Simulation summary

Task: estimate the DFT-r2SCAN result for SrNi₃Ir₂ (Cmcm).
Answer: magnetic moment 0.34 Bohr magnetons per atom

Q: What does MACE-MPA-0 (machine-learned potential) give for Nb₂AgCo₃ (R3̄m)?
A: The mean atomic volume is 14.1 Å³ per atom.